DFT results

Calculations on BaGa2Te4 (barium gallium telluride) (No. 66) with vdW-DF-cx yield a unit-cell volume (Z = 4) of 960.8 Å³.
Calculations on CuAl8 intermetallic (No. 139) with r²SCAN+D3(BJ) yield a unit-cell volume (Z = 2) of 271.4 Å³.
With GGA-PBEsol, we obtain for Mg17Ta8N24 (magnesium tantalum nitride) (No. 12) a unit-cell volume (98 atoms) of 1024 Å³.
Calculations on CrB-type CoY with r²SCAN yield a unit-cell volume (Z = 4) of 167.2 Å³.
With r²SCAN+rVV10, we obtain for CsCl-type AuMg a unit-cell volume of 34.52 Å³ and a number of atoms in the cell of 2.
With PBE+U, we obtain for Fe2O9S3 (No. 176) a unit-cell volume (Z = 2) of 403.5 Å³ and a volume per atom of 14.41 Å³.
With r²SCAN+U, we obtain for Ba10Co7Ir3O30 (Cm) a unit-cell volume of 1353 Å³, a number of atoms in the cell of 100 and a volume per atom of 13.53 Å³.
With r²SCAN+rVV10, we obtain for Rb2PtN2 (rubidium platinum nitride) (No. 71) a unit-cell volume (10 atoms) of 249.4 Å³.
Calculations on La2FeIr4Si3 (lanthanum iron iridium silicide) (No. 115) with PET-OMat-S (machine-learned potential) (remark: not the ground state) yield a unit-cell volume of 177.4 Å³ and a number of formula units Z of 1.
With r²SCAN, we obtain for L10 FeNi (No. 123) a unit-cell volume (2 atoms) of 22.32 Å³ and a volume per atom of 11.16 Å³.
With r²SCAN, we obtain for AsN3Zn2 (No. 36) a unit-cell volume of 275.5 Å³, a number of formula units Z of 4 and a volume per atom of 11.48 Å³.
With r²SCAN+rVV10, we obtain for Ni2ZrS4 (nickel zirconium sulfide) (No. 91) a unit-cell volume of 501.5 Å³ and a number of atoms in the cell of 28.
With LDA, we obtain for Pt3Ni2Cd intermetallic (No. 123) a unit-cell volume of 82.63 Å³ and a number of formula units Z of 1.
Calculations on MgIr2Ge (magnesium iridium germanide) (No. 225) with vdW-DF-cx yield a unit-cell volume of 229.7 Å³, a number of atoms in the cell of 16 and a volume per atom of 14.36 Å³.
With GGA-PBE, we obtain for NbNiSi (niobium nickel silicide) (No. 216) a unit-cell volume (12 atoms) of 182.1 Å³ and a volume per atom of 15.18 Å³.
Calculations on HfTa3Pt8 intermetallic (No. 71) with GGA-PBEsol yield a unit-cell volume of 387.6 Å³ and a number of formula units Z of 2.